Simulation summary

Calculations on LaHfPt intermetallic in No. 129 with r²SCAN yield a unit cell volume of 152.6 Å³ and a number of atoms in the cell of 6.
Calculations on Cs2Ge3Br8 in No. 12 with r²SCAN+rVV10 yield a unit cell volume (26 atoms) of 959.4 Å³.
Calculations on CaMgSeS in No. 38 with HSE06 yield a unit cell volume (Z = 4) of 383.3 Å³.
Calculations on magnesium mercury cadmium telluride (Mg2HgCdTe4) in No. 156 with HSE06 yield a unit cell volume (8 atoms) of 276.4 Å³ and a volume per atom of 34.54 Å³.
With PBEsol, we obtain for CsYSTe in No. 160 a unit cell volume (hexagonal axes, 12 atoms) of 389.7 Å³ and a volume per atom of 32.47 Å³.
Calculations on gallium aluminum arsenide (Ga4AlAs5) in No. 82 with PBEsol yield a unit cell volume of 460.3 Å³ and a number of formula units Z of 2.
Calculations on RbPb2Cl5 in I4/mcm with r²SCAN+rVV10 yield a unit cell volume of 888.6 Å³ and a number of formula units Z of 4.
With r²SCAN, we obtain for lithium copper germanide (LiCuGe) in No. 216 a unit cell volume (12 atoms) of 183.4 Å³ and a volume per atom of 15.28 Å³.
Calculations on TiV3Rh2Pt2 intermetallic in No. 69 with MACE-MPA-0 (machine-learned potential) yield a unit cell volume (Z = 4) of 458.3 Å³ and a volume per atom of 14.32 Å³.
Calculations on antiperovskite Ca3SnO in Pm-3m with r²SCAN+rVV10 yield a unit cell volume of 110.5 Å³ and a number of formula units Z of 1.
Calculations on Li3Hg2In3Se6S2 in No. 1 with r²SCAN yield a unit cell volume of 418.7 Å³ and a number of formula units Z of 1.
Calculations on cesium lithium chloride (CsLi2Cl3) in No. 115 with MS0 yield a unit cell volume of 150.9 Å³ and a number of formula units Z of 1.
With PET-MAD-S 1.6 (machine-learned potential), we obtain for magnesium lead sulfide (Mg2PbS3) in No. 164 a unit cell volume of 123.2 Å³ and a number of formula units Z of 1.
Calculations on ScTiSi in P4/nmm with HSE06 yield a unit cell volume (Z = 2) of 108.2 Å³ and a volume per atom of 18.04 Å³.
With PET-OMat-S (machine-learned potential), we obtain for MnCd3 in P4/mmm (remark: doubtful: it relaxed to a cell whose proportions differ from the given one's by over 8%) a unit cell volume (Z = 1) of 72.65 Å³ and a volume per atom of 18.16 Å³.
With r²SCAN, we obtain for Ru4GeSi3 in No. 146 a unit cell volume (hexagonal axes) of 320.2 Å³ and a number of formula units Z of 3.
Calculations on calcium lanthanum palladium phosphide (CaLaPd2P2) in No. 12 with r²SCAN yield a unit cell volume of 245.5 Å³, a number of atoms in the cell of 12 and a volume per atom of 20.46 Å³.
Calculations on Sr6AsP3 in No. 8 with PBEsol yield a unit cell volume of 601.9 Å³, a number of formula units Z of 2 and a volume per atom of 30.09 Å³.
Calculations on Cd2HgMg2S4Se in No. 44 with PBEsol yield a unit cell volume (20 atoms) of 393.3 Å³.
With r²SCAN+rVV10, we obtain for W8Pt intermetallic in No. 139 a unit cell volume of 284.3 Å³, a number of formula units Z of 2 and a volume per atom of 15.80 Å³.
Calculations on Cs2BaCd2Se4 in C2/m with r²SCAN yield a unit cell volume (18 atoms) of 644.7 Å³ and a volume per atom of 35.82 Å³.
Calculations on hexagonal ZrRuP with rMS-RPBEl yield a unit cell volume (9 atoms) of 136.7 Å³ and a volume per atom of 15.19 Å³.
With HSE06, we obtain for AlGa5P2As4 in No. 12 a unit cell volume of 434.8 Å³ and a number of atoms in the cell of 24.
With SevenNet-0 (machine-learned potential), we obtain for Mg5ZnO6 in C2/m a unit cell volume (24 atoms) of 233.5 Å³ and a volume per atom of 9.728 Å³.